Computed values

C₂H₃AgN₆O₂ (P2₁/c) was studied in r2SCAN+rVV10, where its C44 equals 4.7 GPa, its C55 equals 4.7 GPa, its C66 equals 27.3 GPa, its C15 equals 7.8 GPa, its C25 equals 1.7 GPa and its C35 equals 0.2 GPa.
C₁₆H₂₄AgKN₄O₁₂ (I4/m) was studied in r2SCAN+rVV10, where its C11 equals 37.8 GPa, its C12 equals 9.0 GPa, its C13 equals 10.5 GPa, its C33 equals 49.5 GPa, its C44 equals 2.1 GPa and its C66 equals 12.0 GPa.
Within r2SCAN, IrCuGaAl (Cmme) is found to have a C11 of 349 GPa, a C12 of 122 GPa, a C13 of 133 GPa, a C22 of 339 GPa, a C23 of 112 GPa and a C33 of 308 GPa.
CaRu₂SiC (Cmcm) was studied in r2SCAN, where its C11 equals 192 GPa, its C12 equals 133 GPa, its C13 equals 131 GPa, its C22 equals 339 GPa, its C23 equals 107 GPa and its C33 equals 269 GPa.
Li₃GaSiO₅ (Pna2₁) was studied in r2SCAN, where its C11 equals 162 GPa, its C12 equals 61.2 GPa, its C13 equals 52.8 GPa, its C22 equals 142 GPa, its C23 equals 50.6 GPa and its C33 equals 170 GPa.
SrTi₂F₁₁ (P-1) was studied in r2SCAN, where its C11 equals 65.1 GPa, its C12 equals 17.3 GPa, its C13 equals 15.6 GPa, its C22 equals 56.5 GPa, its C23 equals 23.6 GPa and its C33 equals 66.5 GPa.
Within r2SCAN, ZnSnAsP (I2₁2₁2₁) is found to have a C11 of 101 GPa, a C12 of 50.5 GPa, a C13 of 50.0 GPa, a C22 of 103 GPa, a C23 of 49.8 GPa and a C33 of 105 GPa.
Ag₂GeS₃ (Cc) was studied in r2SCAN, where its C11 equals 69.5 GPa, its C12 equals 44.5 GPa, its C13 equals 39.3 GPa, its C22 equals 97.4 GPa, its C23 equals 45.5 GPa and its C33 equals 84.0 GPa.
Within r2SCAN, MnFe₃B₄ (Pm) is found to have a C46 of 0.4 GPa.
ZrSnS₃ (P2₁/m) was studied in r2SCAN+rVV10, where its C11 equals 85.7 GPa, its C12 equals 25.1 GPa, its C13 equals 15.7 GPa, its C22 equals 101 GPa, its C23 equals 17.1 GPa and its C33 equals 35.8 GPa.
Cu2GeTeSe2 (Imm2) was studied in r2SCAN, where its C11 equals 105 GPa, its C12 equals 29.1 GPa, its C13 equals 53.1 GPa, its C22 equals 115 GPa, its C23 equals 47.6 GPa and its C33 equals 88.9 GPa.
Within r2SCAN, MoPt₂Ge₂Si (Pmc2₁) is found to have a C11 of 292 GPa, a C12 of 138 GPa, a C13 of 139 GPa, a C22 of 298 GPa, a C23 of 110 GPa and a C33 of 323 GPa.
La₂YCu₆ (P6/mmm) was studied in r2SCAN, where its C11 equals 119 GPa, its C12 equals 84.8 GPa, its C13 equals 54.0 GPa, its C33 equals 85.9 GPa and its C44 equals 18.3 GPa.
SrMg₁₁Rh (C2/m) was studied in r2SCAN, where its C46 equals 0.5 GPa.
Within r2SCAN, La2RhPd (Amm2) is found to have a C44 of 16.8 GPa, a C55 of 34.7 GPa and a C66 of 20.6 GPa.
Ag2CdSiO4 (I-4) was studied in r2SCAN, where its C16 equals 0.9 GPa.
LiSrCoF₆ (P2₁/c) was studied in r2SCAN+U, where its C11 equals 97.0 GPa, its C12 equals 41.7 GPa, its C13 equals 41.7 GPa, its C22 equals 85.7 GPa, its C23 equals 43.6 GPa and its C33 equals 75.7 GPa.
Within r2SCAN, HfZrZn2 (Fm-3m) is found to have a C11 of 157 GPa, a C12 of 102 GPa and a C44 of 83.9 GPa.
Within r2SCAN, CsRb₂PuF₆ (P2₁/c) is found to have a C46 of 0.5 GPa.
Within r2SCAN, Ag₂S₂O₇ (P-1) is found to have a C11 of 66.9 GPa, a C12 of 44.1 GPa, a C13 of 35.4 GPa, a C22 of 70.5 GPa, a C23 of 33.6 GPa and a C33 of 59.2 GPa.
BaCu₄Al₈ (I4/mmm) was studied in r2SCAN, where its C11 equals 181 GPa, its C12 equals 48.7 GPa, its C13 equals 48.5 GPa, its C33 equals 192 GPa, its C44 equals 65.3 GPa and its C66 equals 58.6 GPa.
Ca₂Cu₃Ga₂ (C2/m) was studied in r2SCAN, where its C11 equals 97.8 GPa, its C12 equals 37.4 GPa, its C13 equals 22.0 GPa, its C22 equals 107 GPa, its C23 equals 53.0 GPa and its C33 equals 130 GPa.
SrBi₂Se₄ (Cmcm) was studied in r2SCAN+rVV10, where its C44 equals 15.2 GPa, its C55 equals 19.0 GPa and its C66 equals 39.1 GPa.
CuIn2Te4 (C2/m) was studied in r2SCAN+rVV10, where its C46 equals 0.8 GPa.
Within r2SCAN, CrThSe₃ (Pnma) is found to have a C11 of 106 GPa, a C12 of 64.7 GPa, a C13 of 48.5 GPa, a C22 of 125 GPa, a C23 of 46.8 GPa and a C33 of 86.3 GPa.
VMo₂B₂ (P4/mbm) was studied in r2SCAN, where its C11 equals 591 GPa, its C12 equals 152 GPa, its C13 equals 175 GPa, its C33 equals 574 GPa, its C44 equals 221 GPa and its C66 equals 182 GPa.
Within r2SCAN, ScPd6Al5 (Cmmm) is found to have a C11 of 248 GPa, a C12 of 86.7 GPa, a C13 of 142 GPa, a C22 of 250 GPa, a C23 of 145 GPa and a C33 of 192 GPa.
Hf₂TiNbC₄ (P2/m) was studied in r2SCAN, where its C44 equals 212 GPa, its C55 equals 212 GPa, its C66 equals 202 GPa, its C15 equals -10.0 GPa, its C25 equals 9.6 GPa and its C35 equals -0.4 GPa.
Within r2SCAN, Fe₅Ni₆Zn (Immm) is found to have a C11 of 236 GPa, a C12 of 165 GPa, a C13 of 150 GPa, a C22 of 272 GPa, a C23 of 161 GPa and a C33 of 237 GPa.
Within r2SCAN, Ti₂Mo₂C₃ (C2/m) is found to have a C11 of 416 GPa, a C12 of 138 GPa, a C13 of 157 GPa, a C22 of 448 GPa, a C23 of 104 GPa and a C33 of 521 GPa.
Y2In3Sn3 (Pmmm) was studied in r2SCAN, where its C11 equals 75.8 GPa, its C12 equals 55.0 GPa, its C13 equals 52.5 GPa, its C22 equals 84.6 GPa, its C23 equals 49.2 GPa and its C33 equals 84.8 GPa.
Zr₃Ni₄Ge₂Si₂ (Immm) was studied in r2SCAN, where its C11 equals 311 GPa, its C12 equals 120 GPa, its C13 equals 96.8 GPa, its C22 equals 298 GPa, its C23 equals 88.9 GPa and its C33 equals 337 GPa.